We ran G0W0@r2SCAN (with r2SCAN's spin-orbit coupling added) on Na4MoO5 (I4) and found that its theoretical least direct gap by G0W0 with spin-orbit coupling is 5.41 eV and its theoretical excess of the least direct gap over the band gap by G0W0 with spin-orbit coupling is 0.00 eV.

When Tl2I3Br (P4/nmm) is calculated with G0W0@r2SCAN (with r2SCAN's spin-orbit coupling added), the theoretical least direct gap by G0W0 with spin-orbit coupling is 2.45 eV and the theoretical excess of the least direct gap over the band gap by G0W0 with spin-orbit coupling is 0.00 eV.

We ran G0W0@r2SCAN (with r2SCAN's spin-orbit coupling added) on Ga2SiHSe2 (P-3m1) and found that its theoretical least direct gap by G0W0 with spin-orbit coupling is 2.10 eV and its theoretical excess of the least direct gap over the band gap by G0W0 with spin-orbit coupling is 0.00 eV.

We ran G0W0@r2SCAN (with r2SCAN's spin-orbit coupling added) on PdBr2 (C2/c) and found that its theoretical least direct gap by G0W0 with spin-orbit coupling is 2.41 eV and its theoretical excess of the least direct gap over the band gap by G0W0 with spin-orbit coupling is 0.35 eV.

When KTl2TaS4 (I-42m) is calculated with G0W0@r2SCAN (with r2SCAN's spin-orbit coupling added), the theoretical least direct gap by G0W0 with spin-orbit coupling is 3.57 eV and the theoretical excess of the least direct gap over the band gap by G0W0 with spin-orbit coupling is 0.17 eV.

When Zn(OH)2 (P212121) is calculated with G0W0@r2SCAN (with r2SCAN's spin-orbit coupling added), the theoretical least direct gap by G0W0 with spin-orbit coupling is 6.16 eV and the theoretical excess of the least direct gap over the band gap by G0W0 with spin-orbit coupling is 0.00 eV.

We ran G0W0@r2SCAN (with r2SCAN's spin-orbit coupling added) on K2PbO2 (P-1) and found that its theoretical least direct gap by G0W0 with spin-orbit coupling is 3.55 eV and its theoretical excess of the least direct gap over the band gap by G0W0 with spin-orbit coupling is 0.00 eV.

We ran G0W0@r2SCAN (with r2SCAN's spin-orbit coupling added) on CsGeH3 (Cm) and found that its theoretical least direct gap by G0W0 with spin-orbit coupling is 4.99 eV and its theoretical excess of the least direct gap over the band gap by G0W0 with spin-orbit coupling is 0.11 eV.

When BaHfSe3 (Cmcm) is calculated with G0W0@r2SCAN (with r2SCAN's spin-orbit coupling added), the theoretical least direct gap by G0W0 with spin-orbit coupling is 1.62 eV and the theoretical excess of the least direct gap over the band gap by G0W0 with spin-orbit coupling is 0.40 eV.

We ran G0W0@r2SCAN (with r2SCAN's spin-orbit coupling added) on Pb6(Te2O6)(TeO3)2Br4 (C2/m) and found that its theoretical least direct gap by G0W0 with spin-orbit coupling is 3.97 eV and its theoretical excess of the least direct gap over the band gap by G0W0 with spin-orbit coupling is 0.00 eV.

We ran G0W0@r2SCAN (with r2SCAN's spin-orbit coupling added) on tetragonal perovskite SrHfO3 and found that its theoretical least direct gap by G0W0 with spin-orbit coupling is 6.31 eV and its theoretical excess of the least direct gap over the band gap by G0W0 with spin-orbit coupling is 0.02 eV.

When NaGaCl4 (I-4) is calculated with G0W0@r2SCAN (with r2SCAN's spin-orbit coupling added), the theoretical least direct gap by G0W0 with spin-orbit coupling is 7.92 eV and the theoretical excess of the least direct gap over the band gap by G0W0 with spin-orbit coupling is 0.14 eV.